{"formula": "Mn₃RuGaSb₅", "sg": "P3m1, #156", "xc": "r2SCAN+rVV10", "remark": "the magnetic order is undecided", "total magnetization [μB per formula unit]": 11.02}
{"formula": "Ca₂BiSbO₆", "sg": "P2₁/c, #14", "xc": "r2SCAN meta-GGA", "total magnetization [μB per formula unit]": 0.00}
{"formula": "BaFeF₄", "sg": "Cmc2₁, #36", "xc": "PBE+U", "total magnetization [μB per formula unit]": 0.00}
{"formula": "SrCaFe₄Ge₄", "sg": "Cmmm, #65", "xc": "optB88-vdW", "remark": "another spin order may be lower", "total magnetization [μB per formula unit]": 6.40}
{"formula": "Y2Ti3N6", "sg": "C2/m", "xc": "r2SCAN meta-GGA", "total magnetization [μB per formula unit]": 0.00}
{"formula": "Fe₄Co", "sg": "I4/mmm, #139", "xc": "OFR2", "total magnetization [μB per formula unit]": 11.61}
{"formula": "plattnerite (PbO₂)", "xc": "r2SCAN+U+rVV10", "total magnetization [μB per formula unit]": 0.00}
{"formula": "MnCo₂In₃", "sg": "P4/mmm, #123", "xc": "MS1", "remark": "another spin order may be lower", "total magnetization [μB per formula unit]": 5.29}
{"formula": "Mn₂ClI₅", "sg": "Amm2, #38", "xc": "HSE06 hybrid DFT", "remark": "another spin order may be lower", "total magnetization [μB per formula unit]": 8.0}
{"formula": "YSnSi", "sg": "Cmcm", "xc": "r2SCAN meta-GGA", "total magnetization [μB per formula unit]": 0.00}
{"formula": "Mn3ZnS2Te2", "sg": "Pm", "xc": "GGA-PBEsol", "total magnetization [μB per formula unit]": 0.00}
{"formula": "FePd5Si3", "sg": "Amm2", "xc": "r2SCAN meta-GGA", "total magnetization [μB per formula unit]": 1.90}
{"formula": "Ba₂CuOsO₆", "sg": "I4/mmm, #139", "xc": "r2SCAN meta-GGA", "total magnetization [μB per formula unit]": 2.58}
{"formula": "W2Co3Be", "sg": "P63/mmc", "xc": "r2SCAN meta-GGA", "total magnetization [μB per formula unit]": 5.98}
{"formula": "Mn2CoAl2B2", "sg": "Cmmm", "xc": "r2SCAN meta-GGA", "total magnetization [μB per formula unit]": 0.00}
{"formula": "GdMo5O8", "sg": "P21/c", "xc": "r2SCAN+U", "total magnetization [μB per formula unit]": 0.00}